At the HSE06 level, Na2SnCd2Te4 (C2/m) (remark: without LO-TO splitting) shows a highest phonon wavenumber at q = 0 (without LO–TO splitting) of 165 1/cm.

At the r2SCAN+rVV10 level, Mg3(PO4)2·8H2O (C2/m) shows a K/G of 1.56, a longitudinal speed of sound of 6.43 km s⁻¹, a transverse acoustic velocity of 3.78 km s⁻¹, an average acoustic velocity of 4.19 km s⁻¹, a Debye temperature of 628 K and a minimum lattice thermal conductivity of 2.0 W/m-K.